DFT results

We ran HSE06 on the (100) face of tetragonal MnCd4S4Se (No. 82) (9.2 Å thick) and found that its magnetic moment per atom is 0.50 Bohr magnetons per atom.
When Eu2BN2Br (R-3m) is calculated with r2SCAN, the root-mean-square displacement of europium along the c axis at 298 K is 0.119 Å, the rms vibrational amplitude of europium in a direction perpendicular to c at 298 K is 0.098 Å, the root-mean-square displacement of boron along the c axis at 298 K is 0.109 Å, the rms vibrational amplitude of boron in a direction perpendicular to c at 298 K is 0.102 Å, the root-mean-square displacement of nitrogen along the c axis at 298 K is 0.109 Å and the rms vibrational amplitude of nitrogen in a direction perpendicular to c at 298 K is 0.115 Å.
We ran r2SCAN on tetragonal CdPt3 (No. 123) (with the lattice vectors of Pt3Au) and found that its resistivity ρ at 300 K is 13.3 uOhm cm.
We ran RPA, on RPBE's structures on the (112) face of tetragonal AlCuPd2 (No. 139) (sites: 1) and found that its E_ads(H) from the RPA is -0.36 eV.
When a-Ta0.54Ti0.36Si0.1O2.27 is calculated with r²SCAN+rVV10 (remark: a learned potential made the glass), the ε_∞ is 4.51 and the total static dielectric constant is 20.8.
We ran r²SCAN+rVV10 on tetragonal AuZnCuSiTe4 (No. 82) and found that its formation energy per atom is -0.15 eV/atom.
We ran r²SCAN with HSE06 band edges on N at the O position in cubic ZrOS (No. 198) (under the most favorable growth conditions for the defect) and found that its midgap formation energy is 0.85 eV.
We ran r2SCAN on Fe3Mo5N8 (C2/m) and found that its density ρ is 8.04 g cm⁻³.
We ran r2SCAN on a neutral In-on-Hf antisite in HfPt4In (P21/m) (24-atom cell) and found that its avg. 1NN radial relaxation around the defect (+ outward, − inward) is 0.025 Å and its largest atomic shift in the host crystal is 0.038 Å.
We ran r2SCAN on monoclinic RuTe2O6 (No. 14) and found that its Pugh ratio (K/G) is 1.94, its longitudinal sound velocity is 3.22 km/s, its transverse acoustic velocity is 1.78 km/s, its Debye-averaged speed of sound is 1.98 km/s, its T_D is 233 K and its glass limit of κ_lat is 0.59 W m⁻¹ K⁻¹.
When orthorhombic TaO2 (No. 61) (T = 300 K) is calculated with r2SCAN, the cubic anharmonic force as a percentage of the harmonic force at classical thermal displacements is 15, the percentage of the inverse lifetime of heat-carrying phonons due to four-phonon collisions is 2 and the wave-like tunneling share of κ_L in percent is 3.
We ran r2SCAN on orthorhombic RuHoB4 (No. 55) and found that its ρλ along the worst axis is 34.6 ×10⁻¹⁶ Ω m².